{"compound": "Ga₅AlN₂P₄", "space_group": "P3m1, trigonal", "system": "+0.8% biaxial strain in the (11-20) plane", "method": "r²SCAN", "lattice parameter along the a axis [Å]": 3.666, "lattice parameter c [Å]": 18.06, "volumetric mass density [g/cm3]": 4.197, "mean nearest-neighbour (NN) spacing [Å]": 2.168, "minimum first-shell distance around P [Å]": 2.293, "first-shell P bond distance (max.) [Å]": 2.374}